According to PBEsol+U+D3(BJ)-ATM, LuScCu2O2Te2 [P4mm] has a unit cell volume (Z = 1) of 131.2 Å³.
At the DFT-r2SCAN level, Ni2ZnGe [Fm-3m] shows a unit-cell volume of 188.7 Å³, a number of atoms in the cell of 16 and a volume per atom of 11.80 Å³.
According to DFT-r2SCAN, Ta2NbN3 [P-62m] has a conventional cell volume of 68.22 Å³ and a number of formula units Z of 1.
At the DFT (LDA) level, NaBeP (sodium beryllium phosphide) [P-6m2] shows a unit cell volume of 49.57 Å³, a number of atoms in the cell of 3 and a volume per atom of 16.52 Å³.
At the PBE+D3 level, Sc5Sn3 [P63/mcm] shows a cell volume (16 atoms) of 362.2 Å³.
At the r²SCAN+rVV10 level, PdCu2Bi [Fm-3m] shows a volume of the unit cell of 255.4 Å³, a number of atoms in the cell of 16 and a volume per atom of 15.96 Å³.
According to DFT-r2SCAN, intermetallic LaNi [Cmcm] has a cell volume of 181.8 Å³ and a number of formula units Z of 4.
According to DFT-PBE, TaTiN₂ (tantalum titanium nitride) [P-6m2] has a unit cell volume of 41.76 Å³ and a number of atoms in the cell of 4.